When C3H10BF4N (P21/m) is calculated with r2SCAN+rVV10, the pressure derivative of the band gap is 190 meV/GPa, the computed dE_g/d ln V is -3.12 eV, the computed derivative of the smallest direct gap with respect to ln V is -3.24 eV and the hydrostatic bulk modulus is 16.4 GPa.

When KO8S2V (R-3) is calculated with r2SCAN+U, the pressure derivative of the band gap is 18.3 meV/GPa, the computed dE_g/d ln V is -0.39 eV, the computed derivative of the smallest direct gap with respect to ln V is -0.19 eV, the logarithmic volume derivative of the magnetic moment is 0.01 and the hydrostatic bulk modulus is 21.4 GPa.

When IrO9P3 (Cc) is calculated with r2SCAN, the pressure derivative of the band gap is 66.9 meV/GPa, the computed dE_g/d ln V is -4.64 eV, the computed derivative of the smallest direct gap with respect to ln V is -3.06 eV and the hydrostatic bulk modulus is 69.4 GPa.

When 8H-CSi is calculated with r2SCAN, the pressure derivative of the band gap is -0.9 meV/GPa, the computed dE_g/d ln V is 0.20 eV, the computed derivative of the smallest direct gap with respect to ln V is -0.04 eV and the hydrostatic bulk modulus is 228 GPa. In the lab, CSi (3C, F-43m) shows a pressure slope of the gap of -3.4 meV/GPa (indirect gap, linear coefficient, optical absorption). In the lab, CSi (phase not stated) shows a bulk modulus of 221 GPa.

We ran r2SCAN+rVV10 on Ag2InGaTe4 (I-4) and found that its pressure derivative of the band gap is 64.0 meV/GPa, its computed dE_g/d ln V is -3.00 eV, its computed derivative of the smallest direct gap with respect to ln V is -3.00 eV and its hydrostatic bulk modulus is 46.9 GPa.

We ran r2SCAN+rVV10 on BGaH6 (C2/c) and found that its pressure derivative of the band gap is -153 meV/GPa, its computed dE_g/d ln V is 1.35 eV, its computed derivative of the smallest direct gap with respect to ln V is 1.23 eV and its hydrostatic bulk modulus is 8.8 GPa.

We ran r2SCAN+U on CrO4Tb (I4122) (remark: 4f levels left out; 4f moments left out) and found that its pressure derivative of the band gap is 1.9 meV/GPa, its computed dE_g/d ln V is -0.26 eV, its computed derivative of the smallest direct gap with respect to ln V is 0.21 eV, its logarithmic volume derivative of the magnetic moment is 0.38 and its hydrostatic bulk modulus is 138 GPa.

We ran r2SCAN+rVV10 on CsAuSe (Cmcm) and found that its pressure derivative of the band gap is -11.2 meV/GPa, its computed dE_g/d ln V is 0.19 eV and its hydrostatic bulk modulus is 16.9 GPa.

When Mg2InNbN4 (Pmn21) is calculated with r2SCAN, the pressure derivative of the band gap is 37.4 meV/GPa, the computed dE_g/d ln V is -5.03 eV, the computed derivative of the smallest direct gap with respect to ln V is -5.29 eV and the hydrostatic bulk modulus is 135 GPa.

We ran r2SCAN+rVV10 on C8H11N3O4 (P21) and found that its pressure derivative of the band gap is -116 meV/GPa, its computed dE_g/d ln V is 2.48 eV, its computed derivative of the smallest direct gap with respect to ln V is 0.45 eV and its hydrostatic bulk modulus is 21.5 GPa.

We ran r2SCAN on BiLaO4 (C2/c) and found that its pressure derivative of the band gap is 19.6 meV/GPa, its computed dE_g/d ln V is -2.36 eV, its computed derivative of the smallest direct gap with respect to ln V is -2.26 eV and its hydrostatic bulk modulus is 120 GPa.

When As2Ca4Se (Fd-3m) is calculated with r2SCAN+rVV10, the pressure derivative of the band gap is -18.5 meV/GPa, the computed dE_g/d ln V is 0.71 eV, the computed derivative of the smallest direct gap with respect to ln V is 0.71 eV and the hydrostatic bulk modulus is 38.5 GPa.

When AlCdSbSe (R3m) is calculated with r2SCAN+rVV10, the pressure derivative of the band gap is 44.5 meV/GPa, the computed dE_g/d ln V is -2.44 eV, the computed derivative of the smallest direct gap with respect to ln V is -2.44 eV and the hydrostatic bulk modulus is 54.8 GPa.

When C2H5N3NaO4PS (P-1) is calculated with r2SCAN+rVV10, the pressure derivative of the band gap is -92.8 meV/GPa, the computed dE_g/d ln V is 2.07 eV, the computed derivative of the smallest direct gap with respect to ln V is 1.91 eV and the hydrostatic bulk modulus is 22.3 GPa.

When K2PS5 (P-1) is calculated with r2SCAN+rVV10, the pressure derivative of the band gap is -55.7 meV/GPa, the computed dE_g/d ln V is 0.99 eV, the computed derivative of the smallest direct gap with respect to ln V is 0.99 eV and the hydrostatic bulk modulus is 17.7 GPa.

We ran r2SCAN on Hf3Pd3Sb4 (I-43d) and found that its pressure derivative of the band gap is -0.2 meV/GPa, its computed dE_g/d ln V is 0.03 eV, its computed derivative of the smallest direct gap with respect to ln V is -0.99 eV and its hydrostatic bulk modulus is 129 GPa.